DFT results

Formula  Space group  Method  Result
C6H10CoN2O8  C2/c  r²SCAN+U+rVV10  energy above hull 141 meV/atom; density 2.00 g/cm³
In3VO6  R-3  r²SCAN+U  energy above hull 31 meV/atom; density 6.58 g/cm³
PSeCl  C2/m  r²SCAN+rVV10  energy above hull 54 meV/atom; cohesive energy 2.89 eV/atom; density 3.05 g/cm³
Rb2UI5Cl  I4mm  r²SCAN+U  energy above hull 32 meV/atom; density 4.38 g/cm³